compound & space group & functional & result & lab value \\
\hline
C$_8$H$_{20}$Cl$_4$CuN$_2$O$_4$ & P2$_1$/c, #14 & r2SCAN+rVV10 & convex hull distance ΔE$_{hull}$ 95 meV/atom; E$_{coh}$ per atom 4.11 eV/atom; ρ$_{calc}$ 1.75 g/cm^3 & - \\
ZnVO3 & P-1 & r²SCAN & convex hull distance ΔE$_{hull}$ 21 meV/atom; E$_{coh}$ per atom 5.15 eV/atom; ρ$_{calc}$ 5.16 g/cm^3 & - \\
CsBaLaCl$_6$ & P$\bar{3}$1c, #163 & r2SCAN+rVV10 & convex hull distance ΔE$_{hull}$ 125 meV/atom; E$_{coh}$ per atom 4.38 eV/atom; ρ$_{calc}$ 2.93 g/cm^3 & - \\
PbCu$_2$(SeO$_3$)$_3$ & P$\bar{1}$, #2 & r2SCAN+U & convex hull distance ΔE$_{hull}$ 0.0 meV/atom; ρ$_{calc}$ 5.54 g/cm^3; formation enthalpy with spin-orbit coupling -0.969 eV/atom & density = 5.61 g/cm³ (triclinic, single crystal, X-ray density) \\
Li$_6$MgBr$_2$Cl$_6$ & Fm$\bar{3}$m, #225 & r²SCAN & convex hull distance ΔE$_{hull}$ 12 meV/atom; E$_{coh}$ per atom 3.43 eV/atom; ρ$_{calc}$ 2.52 g/cm^3 & - \\
NbV$_2$Se$_4$ & C2/m, #12 & r²SCAN & convex hull distance ΔE$_{hull}$ 104 meV/atom; E$_{coh}$ per atom 4.67 eV/atom; ρ$_{calc}$ 6.00 g/cm^3 & - \\
RbNaHfF$_6$ & P$\bar{3}$1c, #163 & r²SCAN & convex hull distance ΔE$_{hull}$ 28 meV/atom; E$_{coh}$ per atom 5.15 eV/atom; ρ$_{calc}$ 3.90 g/cm^3; formation enthalpy with spin-orbit coupling -3.654 eV/atom & - \\
BiGa$_2$RuO$_8$ & Cmmm, #65 & r²SCAN & convex hull distance ΔE$_{hull}$ 61 meV/atom; E$_{coh}$ per atom 4.49 eV/atom; ρ$_{calc}$ 7.26 g/cm^3; formation enthalpy with spin-orbit coupling -1.369 eV/atom & - \\
K$_3$MnCrO$_8$ & R3m, #160 & r²SCAN & convex hull distance ΔE$_{hull}$ 8 meV/atom; E$_{coh}$ per atom 4.34 eV/atom; ρ$_{calc}$ 2.89 g/cm^3 & - \\
Na2NpMoO6 & P21/c & r²SCAN & convex hull distance ΔE$_{hull}$ 138 meV/atom; E$_{coh}$ per atom 5.46 eV/atom; ρ$_{calc}$ 6.20 g/cm^3; formation enthalpy with spin-orbit coupling -2.542 eV/atom & - \\
Li$_2$RuO$_3$ & C2/c, #15 & r²SCAN & convex hull distance ΔE$_{hull}$ 0.0 meV/atom; E$_{coh}$ per atom 4.71 eV/atom; ρ$_{calc}$ 5.21 g/cm^3 & - \\
C$_{14}$H$_{42}$CdN$_4$O$_{16}$ & C2, #5 & r2SCAN+rVV10 & convex hull distance ΔE$_{hull}$ 79 meV/atom; E$_{coh}$ per atom 4.19 eV/atom; ρ$_{calc}$ 1.73 g/cm^3 & - \\
ZnAlCrO4 & Imma & r2SCAN+U & convex hull distance ΔE$_{hull}$ 2 meV/atom; ρ$_{calc}$ 5.01 g/cm^3 & - \\
KMgScS$_3$ & P2$_1$/m, #11 & r2SCAN+rVV10 & convex hull distance ΔE$_{hull}$ 108 meV/atom; E$_{coh}$ per atom 4.53 eV/atom; ρ$_{calc}$ 2.33 g/cm^3 & - \\
Bi$_2$CuScSe$_5$ & Cmc2$_1$, #36 & r2SCAN+rVV10 & convex hull distance ΔE$_{hull}$ 28 meV/atom; E$_{coh}$ per atom 3.79 eV/atom; ρ$_{calc}$ 6.80 g/cm^3; formation enthalpy with spin-orbit coupling -0.743 eV/atom & - \\
Sr$_2$VMoO$_6$ & Cmmm, #65 & r2SCAN+U & convex hull distance ΔE$_{hull}$ 16 meV/atom; ρ$_{calc}$ 5.70 g/cm^3 & - \\